{"formula": "ZrNbP", "sg": "Pnma", "xc": "r2SCAN meta-GGA", "C11 [GPa]": 316, "C12 [GPa]": 141, "C13 [GPa]": 87.3, "C22 [GPa]": 286, "C23 [GPa]": 113, "C33 [GPa]": 336}
{"formula": "Hf5RuRh4", "sg": "P4/mmm, #123", "xc": "r2SCAN meta-GGA", "average Bader volume per Hf atom [Å³]": 13.2, "average Bader volume per Ru atom [Å³]": 21.1, "average Bader volume per Rh atom [Å³]": 21.1}
{"formula": "YPt3As", "sg": "I4mm, #107", "xc": "r2SCAN meta-GGA", "remark": "metallic, and in good metals electrons carry most of the heat", "ratio of bulk to shear moduli (K/G)": 3.31, "longitudinal sound velocity v_L [km s⁻¹]": 4.16, "transverse speed of sound [km s⁻¹]": 1.93, "Debye-averaged speed of sound [km s⁻¹]": 2.17, "Debye temperature [K]": 246, "κ_L,min [W/m-K]": 0.64}
{"formula": "Sr4Ca2Hf3O10S2", "sg": "P21/c, #14", "xc": "r2SCAN meta-GGA", "calculated density [g/cc]": 5.87, "energy above the convex hull of competing phases [meV per atom]": 38, "energy of cohesion [eV per atom]": 6.43}
{"formula": "Nb3CoB7", "sg": "Cmcm, #63", "xc": "r2SCAN meta-GGA", "interband part of Im ε(ω) at a photon energy of 0.5 eV": 89, "interband part of Im ε(ω) at a photon energy of 0.75 eV": 62, "interband part of Im ε(ω) at a photon energy of 1 eV": 47, "interband part of Im ε(ω) at a photon energy of 1.25 eV": 41, "interband part of Im ε(ω) at a photon energy of 1.5 eV": 35, "interband part of Im ε(ω) at a photon energy of 2 eV": 25}
{"formula": "Au(AsF6)F", "sg": "Imma", "xc": "HSE06 hybrid DFT", "calculated band gap E_g [eV]": 2.64}
{"formula": "Mg6Pd5Au", "sg": "Cmmm, #65", "xc": "r2SCAN meta-GGA", "orbital-resolved DOS at E_F for Pd 4d (eV⁻¹ per Pd atom)": 0.20, "orbital-resolved DOS at E_F for Au 5d (eV⁻¹ per Au atom)": 0.060}
{"formula": "RbEuMo2O8", "sg": "P4/nnc, #126", "xc": "r2SCAN meta-GGA", "density of states effective mass for electrons [m_e]": 2.8, "electron effective density of states (Nc) at 300 K [cm^-3]": 1.1e+20, "CB1–CB2 separation within the CBM spin channel [eV]": 0.03, "energy of the opposite-spin conduction band minimum above the CBM [eV]": 3.40, "hole effective mass m_h* [m_e]": 6.2, "hole DOS effective mass [m_e]": 6.7}
{"formula": "Na2LaBiS4", "sg": "P2/m", "xc": "HSE06 hybrid DFT", "calculated band gap E_g [eV]": 2.54}
{"formula": "CuAg5Zn2", "sg": "Amm2, #38", "xc": "r2SCAN meta-GGA", "density of states at the Fermi level [per eV per atom]": 0.24}
{"formula": "NaPtPaS3", "sg": "Cmcm", "xc": "HSE06 hybrid DFT", "calculated minimum direct band gap [eV]": 1.46, "calculated fundamental gap including spin–orbit effects [eV]": 1.27, "calculated smallest direct gap including spin–orbit coupling (SOC) [eV]": 1.36}
{"formula": "MgHfZrCu", "sg": "P4mm, #99", "xc": "r2SCAN meta-GGA", "450 nm reflectance [%]": 60, "550 nm reflectance [%]": 57, "633 nm reflectance [%]": 61, "650 nm reflectance [%]": 61}
{"formula": "BiCu2O2(AsO4)", "sg": "Pnma, #62", "xc": "r2SCAN meta-GGA", "ratio of bulk to shear moduli (K/G)": 2.22, "longitudinal sound velocity v_L [km s⁻¹]": 4.33, "transverse speed of sound [km s⁻¹]": 2.29, "Debye-averaged speed of sound [km s⁻¹]": 2.56, "Debye temperature [K]": 330, "κ_L,min [W/m-K]": 0.92}
{"formula": "BaCeBr6", "sg": "Cc", "xc": "r2SCAN+rVV10", "Ba-site V_zz [×10²¹ V/m²]": 4.13, "asymmetry parameter of the electric field gradient at Ba": 0.24, "magnitude of e²qQ/h at the Ba site [MHz]": 23.6, "frequency of the uppermost Ba NQR line [MHz]": 11.9, "Ce-site V_zz [×10²¹ V/m²]": 6.37, "asymmetry parameter of the electric field gradient at Ce": 0.56}
{"formula": "ordered Na0.5Li1.5S(10-10)", "sg": "P-3m1, #164", "xc": "r2SCAN meta-GGA", "remark": "perhaps lowered by a distortion", "surface energy σ [J/m2]": 0.42}
{"formula": "Mg3In4Sn4", "sg": "C2/m, #12", "xc": "r2SCAN meta-GGA", "remark": "metallic, and in good metals electrons carry most of the heat", "ratio of bulk to shear moduli (K/G)": 2.78, "longitudinal sound velocity v_L [km s⁻¹]": 3.35, "transverse speed of sound [km s⁻¹]": 1.65, "Debye-averaged speed of sound [km s⁻¹]": 1.86, "Debye temperature [K]": 188, "κ_L,min [W/m-K]": 0.43}
{"formula": "PrAgO3", "sg": "R-3c, #167", "xc": "HSE06 hybrid DFT", "maximum local spin moment [μB]": 1.770}
{"formula": "Nb3SeS3", "sg": "P63/m, #176", "xc": "r2SCAN meta-GGA", "mean imaginary part of the interband dielectric function from 800 to 2500 nm": 8.6}
{"formula": "AgIn2", "sg": "R-3m", "xc": "r2SCAN meta-GGA", "calculated band gap E_g [eV]": 0.00, "measured": "AgIn2 (C16, I4/mcm): band gap = 0 eV (a metal, no gap)"}
{"formula": "Ba2Co2PaO6", "sg": "R-3m, #166", "xc": "r2SCAN+U", "remark": "has imaginary modes; without LO-TO splitting", "highest optical phonon frequency at Γ [cm-1]": 751}
{"formula": "gamma-Fe2WO6", "case": "300 K", "xc": "r2SCAN+U", "cutoff frequency for 50% of the phonon heat transport [cm-1]": 67, "cutoff frequency for 90% of the phonon heat transport [cm-1]": 191}
{"formula": "NaMnP", "sg": "P4/nmm, #129", "xc": "r2SCAN meta-GGA", "maximum phonon wavenumber [cm-1]": 338, "maximum longitudinal phonon frequency at the Gamma point [cm-1]": 338, "average phonon wavenumber [cm-1]": 195, "Debye temperature from the mean phonon frequency [K]": 373, "largest frequency gap in the phonon band structure [cm-1]": 33, "zero-point vibrational energy [meV per atom]": 36.2}
{"formula": "copper(I) hexafluoroarsenate", "sg": "Fm-3m, #225", "xc": "r2SCAN meta-GGA", "average QTAIM charge of Cu [e]": 1.09, "average QTAIM charge of As [e]": 3.08, "average QTAIM charge of F [e]": -0.70}
{"formula": "FeCuSb", "sg": "P4/nmm, #129", "xc": "r2SCAN meta-GGA", "single-axis rms displacement u_rms (Fe, 298 K) [Å]": 0.084, "single-axis rms displacement u_rms (Cu, 298 K) [Å]": 0.096, "single-axis rms displacement u_rms (Sb, 298 K) [Å]": 0.080}
{"formula": "BaSrO2", "sg": "R-3m", "case": "Tm on Sr's site, in the growth that favours it most", "xc": "r2SCAN with HSE06 band edges", "remark": "further charges may be stable", "formation energy in the +1 charge state with the Fermi level at the valence band maximum [eV]": -3.34, "formation energy in the 0 charge state with the Fermi level at the valence band maximum [eV]": 0.66}
{"formula": "MnZr3O", "sg": "Cmcm", "xc": "PET-MAD-S 1.6 (machine-learned potential)", "Hill-averaged shear modulus G_H [GPa]": 62.99, "polycrystalline Young's modulus (Hill) [GPa]": 164.8, "Hill-averaged Poisson ratio": 0.308, "aggregate compressional wave velocity V_P [km s⁻¹]": 5.658, "transverse sound velocity v_t of the polycrystalline aggregate [km s⁻¹]": 2.979, "Debye temperature from elastic wave velocities [K]": 392.5}
{"formula": "Sr(H2PO2)2", "sg": "C2/c", "case": "holes", "xc": "HSE06 + SOC", "Seebeck coefficient (1e+18 cm⁻³ doping, 900 K) [μV/K]": 816, "Seebeck coefficient (1e+19 cm⁻³ doping, 900 K) [μV/K]": 618, "Seebeck coefficient (1e+20 cm⁻³ doping, 900 K) [μV/K]": 419, "Seebeck coefficient (1e+21 cm⁻³ doping, 900 K) [μV/K]": 222}
{"formula": "RbKHgSe", "sg": "F-43m, #216", "xc": "HSE06 hybrid DFT", "calculated band gap E_g [eV]": 2.65}
{"formula": "Sc6Zn5Sn(100)", "sg": "Cmmm, #65", "case": "terminated by Sc6Zn5Sn over Sc6Zn5Sn", "xc": "r2SCAN meta-GGA", "half the trace of the surface stress tensor (tensile positive) [N/m]": 1.4}
{"formula": "LiGaSTe", "sg": "I212121, #24", "xc": "r2SCAN meta-GGA", "volume per atom [A^3/atom]": 24.5}
{"formula": "Ge3Si3BAs", "sg": "R3m, #160", "case": "temperature: 300", "xc": "Boltzmann equation in PET-MAD, on a structure that the potential relaxed and DFT didn't", "Tr(κ_L)/3 at 300 K (BTE, ML interatomic potential) [W/m-K]": 45.78, "phonon thermal conductivity in the direction of highest conductivity at 300 K from Boltzmann transport calculations with an ML potential [W/m-K]": 47.06, "smallest eigenvalue of κ_lat (ML potential, phonon BTE, T = 300 K) [W/m-K]": 45.14, "κ_ph anisotropy ratio (max/min, 300 K, MLFF + BTE)": 1.04, "average isotopically pure lattice thermal conductivity at 300 K (BTE, machine-learning potential) [W/m-K]": 51.19, "average phonon linewidth-to-frequency ratio at 300 K from the Boltzmann transport equation with a machine-learned interatomic potential [%]": 0.33}
{"formula": "V2Co3Ni3", "sg": "Pmmm, #47", "xc": "r2SCAN meta-GGA", "interband part of Im ε(ω) at a photon energy of 0.5 eV": 55, "interband part of Im ε(ω) at a photon energy of 0.75 eV": 44, "interband part of Im ε(ω) at a photon energy of 1 eV": 54, "interband part of Im ε(ω) at a photon energy of 1.25 eV": 52, "interband part of Im ε(ω) at a photon energy of 1.5 eV": 55, "interband part of Im ε(ω) at a photon energy of 2 eV": 46}